{"formula": "Y8GaTe4S3", "sg": "R-3m", "xc": "r2SCAN+rVV10", "resistivity times mean free path along worst axis [×10⁻¹⁶ Ω m²]": 93.1}
{"formula": "PbIBr (lead bromoiodide)", "sg": "Pnma", "xc": "r2SCAN+rVV10 with HSE06 band edges", "n type limit below conduction band [eV]": 0.84}
{"formula": "BaCu2GeSe4", "sg": "P3121", "xc": "r2SCAN+rVV10", "energy above hull [meV/atom]": 10, "cohesive energy [eV/atom]": 4.01, "density [g/cm³]": 5.51, "experiment": "BaCu2GeSe4 (trigonal, P31): density 5.462 g/cm³ (single crystal, from X-ray cell)"}
{"formula": "Rh2CdGa3", "sg": "Fmmm", "xc": "HSE", "elastic Debye temperature [K]": 322.6}